First-principles data

According to r2SCAN, Ca2In3Mg6 [P-62m] has a (ρλ)_max (worst transport axis) of 28.4 ×10⁻¹⁶ Ω m².

At the r²SCAN+rVV10 level, Au2SiTe4 [I-42m] shows an ε″ (interband, 0.5 eV) of 47, an ε″ (interband, 0.75 eV) of 19, an ε″ (interband, 1 eV) of 20, an ε″ (interband, 1.25 eV) of 13, an ε″ (interband, 1.5 eV) of 6.2 and an ε″ (interband, 2 eV) of 4.9.

According to r²SCAN+U+rVV10, Cl6CrFr2Li [P-3m1] has a distance to the convex hull of 0.0 meV per atom, a calculated density of 4.39 g/cc and a formation energy with SOC of -1.966 eV/atom.

According to r2SCAN, a neutral interstitial nitrogen atom (N_i) in NbSi6Ti5 [Immm] (24-atom cell) has a largest displacement magnitude among host-lattice atoms of 0.449 Å.